Computed values

1. rhombohedral zinc selenide ZnSe (11-20) surface (R3m), 9.9 Å film: hybrid DFT (HSE06) E_vac − E_VBM 6.38 eV [lab value: ZnSe (phase not stated): surface ionisation energy 6.82 eV (photothreshold)]
2. tetragonal intermetallic NaAuGa3 (I4mm): DFT (r2SCAN) product of resistivity and electron mean free path along the least favourable axis 11.4 ×10⁻¹⁶ Ω m²
3. Sr4YSc7O16 (Pm), at 8 GPa: hybrid DFT (HSE06) computed minimum direct band gap 5.178 eV
4. alpha-Al2O3 (R-3c), at 300 K: DFT (r2SCAN) frequency below which phonons contribute 50% of κ_L 169 cm⁻¹, frequency below which phonons contribute 90% of κ_L 424 cm⁻¹
5. rhombohedral GaSbO3 (R-3): r2SCAN+rVV10 effective hole mass parallel to the ab plane 1.0 m₀, hole effective mass along the c axis 0.96 m₀
6. orthorhombic intermetallic Fr6Rb2Cu5Ag3 (Fmmm): DFT (r2SCAN) enthalpy of formation 0.43 eV/atom
7. trigonal GaGeSb (P-3m1): r2SCAN with spin–orbit coupling (remark: The undoped crystal's own electrons and holes change the coefficient by 10 μV/K or more up to 10²⁰ per cm³ at 300 K, up to 10²⁰ at 600 K and up to 10²⁰ at 900 K, and the second set's often at heavier doping and lower temperature too. Those values hang on the overlap, and on giving electrons and holes the same relaxation time. r2SCAN can close a real gap) Seebeck coefficient S_a of the undoped material at 300 K -14 μV/K, Seebeck coefficient S_a of the undoped material at 600 K -21 μV/K, Seebeck coefficient S_a of the undoped material at 900 K -23 μV/K, undoped c-axis Seebeck coefficient at 300 K 62 μV/K, undoped c-axis Seebeck coefficient at 600 K 101 μV/K, undoped c-axis Seebeck coefficient at 900 K 114 μV/K
8. monoclinic GaBaSbO5 (C2/c): hybrid DFT (HSE06) computed band gap E_g 3.72 eV
9. rhombohedral silver iron fluoride Ag7FeF12 (R-3): r2SCAN+U magnetic moment at the Fe site 4.07 μ_B
10. monoclinic bismuth chloride BiCl (C2/m): r2SCAN+rVV10 6s orbital population per Bi atom (occupied states) 1.9, normalized first moment of the occupied Bi 6s projected density of states about the VBM -10.46 eV, 6p orbital population per Bi atom (occupied states) 2.6, 3p orbital population per Cl atom (occupied states) 5.4, normalized first moment of the occupied Cl 3p projected density of states about the VBM -3.68 eV
11. Fe5Si (P-3m1), (01-12) surface, ending in Fe5Si over Fe5Si: DFT (r2SCAN) electron work function 4.75 eV
12. tetragonal AgCuB2S4 (I-4), -1.2% biaxial strain in the (100) plane: DFT (r2SCAN) computed minimum direct band gap 2.210 eV
13. SrPtIn4 (Cmcm): DFT (r2SCAN) elastic constant C44 27.2 GPa, elastic constant C55 45.9 GPa, elastic constant C66 28.1 GPa
14. hexagonal barium tantalum sulfide BaTaS3 (30-31) surface (P63/mmc): DFT (r2SCAN) surface energy γ 0.43 J m-2
15. RaLaCuS3 (Cmcm): r2SCAN+rVV10 m_h* along a 1.1 m₀, m_h* along b 2.0 m₀, hole effective mass along the c axis 2.5 m₀
16. tetragonal indium tin selenide In2SnSe (I-42d): DFT (r2SCAN) elastic stiffness constant C44 23.30 GPa, VRH Poisson's ratio 0.313, longitudinal sound velocity v_l (polycrystalline) 3.445 km s⁻¹, transverse sound velocity v_t of the polycrystalline aggregate 1.796 km s⁻¹, Debye temperature (elastic) 186.2 K